DFT results

crystal & symmetry & functional & ΔE_f [eV atom⁻¹] \\
\hline
Cu5Li4 & I4/mmm & GAM & 0.1 \\